Computed values

Within LDA, CoTe2 (Pnnm) is found to have a cell volume of 122.8 Å³ and a number of atoms in the cell of 6.